Simulation summary

Calculations on La2Rh4NiPtB2 (space group I4/mmm) with PBEsol+DMFT yield a Sommerfeld coefficient of 1.96 mJ/(mol K²).

Calculations on Ca₂Ag₃Zn₂ (space group C2/m) with r2SCAN yield an energy above the hull (EAH) of 27 meV/atom, an E_coh per atom of 2.50 eV per atom, a DOS at the Fermi level of 0.40 per eV per atom, a γ_band of 6.65 mJ/(mol K²) and a density of 6.04 g/cm³.

With r2SCAN, we obtain for ZnPtSbO₆ (space group P-31c) an energy above the hull (EAH) of 104 meV/atom, an E_coh per atom of 4.07 eV per atom, a DOS at the Fermi level of 0.34 per eV per atom, a γ_band of 7.20 mJ/(mol K²), a density of 7.81 g/cm³ and a formation enthalpy with spin-orbit coupling of -1.104 eV per atom.

With PBEsol+DMFT, we obtain for Cr₂Ir (space group Cmcm) a Sommerfeld coefficient of 10.428 mJ/(mol K²).

With PBEsol+DMFT, we obtain for the (10-11) V₂S₃ surface (space group R-3c) (9.3 Å film) a Sommerfeld coefficient of 23.680 mJ/(mol K²).

With r2SCAN, we obtain for Ni₂Zn (space group P-3m1) an energy above the hull (EAH) of 44 meV/atom, an E_coh per atom of 3.72 eV per atom, a DOS at the Fermi level of 0.45 per eV per atom, a γ_band of 3.21 mJ/(mol K²) and a density of 9.07 g/cm³.

With r2SCAN, we obtain for glassy W₅₆B₁₀N₃₄ (remark: a learned potential made the glass) a DOS at the Fermi level of 0.38 per eV per atom and a bare Sommerfeld coefficient of 1.06 ×10⁻⁴ k_B/K per atom.

Calculations on YCo₂SiAs (space group I4mm) (on the lattice of YCo2SiP) with PBEsol+DMFT yield a Sommerfeld coefficient of 14.010 mJ/(mol K²).

With r2SCAN, we obtain for Sc2PdGa3 (space group Fmmm) an energy above the hull (EAH) of 47 meV/atom, an E_coh per atom of 4.21 eV per atom, a DOS at the Fermi level of 0.57 per eV per atom, a γ_band of 8.04 mJ/(mol K²) and a density of 6.42 g/cm³.

Calculations on the (001) NbNi₂ surface (space group I4/mmm) (15.6 Å film) with PBEsol+DMFT yield a Sommerfeld coefficient of 4.476 mJ/(mol K²).

With r2SCAN+U, we obtain for VO₂ (space group C2/c) a C_v(50 K) of 4.8 J/(mol K), a C_v(100 K) of 18.9 J/(mol K), a C_v(200 K) of 41.7 J/(mol K), a C_v(298 K) of 54.0 J/(mol K), a C_v(600 K) of 67.8 J/(mol K) and a C_v(1000 K) of 72.0 J/(mol K). When V2O4 (P21/c) is measured, the heat capacity is 117.1 J/(mol K) (298 K).

With r2SCAN, we obtain for AuGa₂ with 3/7 substitution of Au atoms by Cu a relative volume change upon formation from the pure elements of -1.30 %, a formation enthalpy of -0.169 eV/atom and an E_hull (compound itself excluded from the hull) of -0.0063 eV/atom.

Calculations on MoPt9Zn2 (space group P4/mmm) with r2SCAN yield an energy above the hull (EAH) of 0.0 meV/atom, an E_coh per atom of 5.35 eV per atom, a DOS at the Fermi level of 0.69 per eV per atom, a γ_band of 19.6 mJ/(mol K²), a density of 18.39 g/cm³ and a formation enthalpy with spin-orbit coupling of -0.350 eV per atom.

Calculations on amorphous Fe64Si19Zr17 with r2SCAN (remark: a learned potential made the glass) yield a vibrational entropy at 300 K of 3.46 k_B per atom and a zero point energy E_ZP of 38.8 meV/atom.

Calculations on CaRh5 (space group P6/mmm) with PBEsol+DMFT yield a Sommerfeld coefficient of 25.194 mJ/(mol K²).

With r2SCAN+rVV10, we obtain for Cs₂HgGaI₃ (space group Immm) an energy above the hull (EAH) of 73 meV/atom, an E_coh per atom of 2.48 eV per atom, a DOS at the Fermi level of 0.016 per eV per atom, a γ_band of 0.28 mJ/(mol K²), a density of 4.96 g/cm³ and a formation enthalpy with spin-orbit coupling of -1.087 eV per atom.

With r2SCAN+U, we obtain for Mg7NiSi4O16 (space group P-1) a C_v(50 K) of 25 J/(mol K), a C_v(100 K) of 134 J/(mol K), a C_v(200 K) of 344 J/(mol K), a C_v(298 K) of 470 J/(mol K), a C_v(600 K) of 619 J/(mol K) and a C_v(1000 K) of 666 J/(mol K).

Calculations on LaCoSn₅ (space group P4/mmm) with r2SCAN yield an energy above the hull (EAH) of 85 meV/atom, an E_coh per atom of 3.80 eV per atom, a DOS at the Fermi level of 0.41 per eV per atom, a γ_band of 6.79 mJ/(mol K²), a density of 7.75 g/cm³ and a formation enthalpy with spin-orbit coupling of -0.234 eV per atom.

With r2SCAN+U, we obtain for BaNi2(PO4)2 (space group R-3) a vibrational entropy at 50 K of 16 J/(mol K), a vibrational entropy at 100 K of 57 J/(mol K), a vibrational entropy at 200 K of 148 J/(mol K), a vibrational entropy at 298 K of 226 J/(mol K), a vibrational entropy at 600 K of 406 J/(mol K) and a vibrational entropy at 1000 K of 558 J/(mol K).

Calculations on Pd₅Al₃ with 8/20 substitution of Pd atoms by Cu with r2SCAN (remark: it fails the test of stability) yield a relative volume change upon formation from the pure elements of -5.63 %, a formation enthalpy of -0.6417 eV/atom and an E_hull (compound itself excluded from the hull) of 0.0586 eV/atom.

With r2SCAN, we obtain for Sc₁₃Sn₂ (space group P-1) an energy above the hull (EAH) of 78 meV/atom, an E_coh per atom of 4.12 eV per atom, a DOS at the Fermi level of 1.05 per eV per atom, a γ_band of 37.2 mJ/(mol K²), a density of 3.75 g/cm³ and a formation enthalpy with spin-orbit coupling of -0.194 eV per atom.

With r2SCAN, we obtain for Sc₃Ir₂Ga (space group P4/mmm) an energy above the hull (EAH) of 6 meV/atom, an E_coh per atom of 5.83 eV per atom, a DOS at the Fermi level of 0.39 per eV per atom, a γ_band of 5.52 mJ/(mol K²), a density of 9.46 g/cm³ and a formation enthalpy with spin-orbit coupling of -0.956 eV per atom.

With r2SCAN, we obtain for Y₃BiO₃ (space group C2/m) a C_v(50 K) of 41.3 J/(mol K), a C_v(100 K) of 85.4 J/(mol K), a C_v(200 K) of 132.3 J/(mol K), a C_v(298 K) of 151.9 J/(mol K), a C_v(600 K) of 168.0 J/(mol K) and a C_v(1000 K) of 172.2 J/(mol K).

Calculations on Hf2Co3Zn (space group P-3m1) with PBEsol+DMFT yield a Sommerfeld coefficient of 23.820 mJ/(mol K²).

Calculations on Ta₃C (space group R-3m) with r2SCAN yield an energy above the hull (EAH) of 98 meV/atom, an E_coh per atom of 8.30 eV per atom, a DOS at the Fermi level of 0.44 per eV per atom, a γ_band of 4.20 mJ/(mol K²), a density of 15.3 g/cm³ and a formation enthalpy with spin-orbit coupling of -0.443 eV per atom.

Calculations on Mg₂IrPd (space group P4/mmm) with r2SCAN yield an energy above the hull (EAH) of 18 meV/atom, an E_coh per atom of 4.21 eV per atom, a DOS at the Fermi level of 0.29 per eV per atom, a γ_band of 2.72 mJ/(mol K²), a density of 9.56 g/cm³ and a formation enthalpy with spin-orbit coupling of -0.530 eV per atom.

Calculations on CeAm₅N₆ (space group C2/m) with r2SCAN yield an energy above the hull (EAH) of 3 meV/atom, an E_coh per atom of 5.05 eV per atom, a DOS at the Fermi level of 0.70 per eV per atom, a γ_band of 19.7 mJ/(mol K²), a density of 12.61 g/cm³ and a formation enthalpy with spin-orbit coupling of -1.454 eV per atom.

With r2SCAN, we obtain for Zr₃TiN (space group Pm-3m) an energy above the hull (EAH) of 77 meV/atom, an E_coh per atom of 6.09 eV per atom, a DOS at the Fermi level of 0.58 per eV per atom, a γ_band of 6.80 mJ/(mol K²) and a density of 6.09 g/cm³.

Calculations on amorphous Ga66Zn18In8Sn8 oxide with r2SCAN+rVV10 (remark: a learned potential made the glass) yield a vibrational entropy at 300 K of 2.43 k_B per atom and a zero point energy E_ZP of 68.2 meV/atom.

Calculations on LiFe7Co16Sn7P (space group F-43m) with r2SCAN, quasi-harmonic to first order, at constant pressure, with the electrons' part, if any yield a r2SCAN isobaric heat capacity at 300 K of 752 J/(mol K).

Calculations on VNiSi (space group Pnma) with PBEsol+DMFT yield a Sommerfeld coefficient of 7.947 mJ/(mol K²).

With r2SCAN, we obtain for CrMnRhZn (space group F-43m) an energy above the hull (EAH) of 25 meV/atom, an E_coh per atom of 3.71 eV per atom, a DOS at the Fermi level of 0.35 per eV per atom, a γ_band of 3.32 mJ/(mol K²) and a density of 8.24 g/cm³.